Calculations on cubic Sc2NiS4 [Fd-3m, no. 227] with DFT (PBEsol) (remark: not the ground state) yield a DOS near EF (about ±0.4 eV) of 0.621 states/eV per atom, a spin polarization near the Fermi level of -55.89 % and a highest spin magnetic moment among all atomic sites of 1.000 Bohr magnetons.

With r2SCAN meta-GGA, we obtain for triclinic AuPdF5 [P-1, no. 2] a C45 of -15.5 GPa, a C46 of -1.3 GPa and a C56 of 4.5 GPa.

With vdW-DF-C09, we obtain for the (001) facet of triclinic Ni6Ir2Mn [P-1, no. 2] (21.6 Å thick film) (remark: not the ground state) a magnetic moment of 0.50 μB/atom.

With r2SCAN+rVV10, we obtain for Na2PtTe2 [Cmc21] an energy spacing of the two uppermost valence bands of 0.04 eV.